crystal & space group & theory & result \\
\hline
Al₃ZnSc₁₂ & P4/mmm & r2SCAN & energy above the convex hull 55 meV per atom; cohesive energy per atom 4.01 eV/atom; Fermi-level density of states 0.87 per eV per atom; bare Sommerfeld coefficient 33.0 mJ/(mol K²); mass density 3.28 g/cc \\
LaNiSb & P63/mmc & PBEsol+DMFT & Sommerfeld parameter γ 3.696 mJ/(mol K²) \\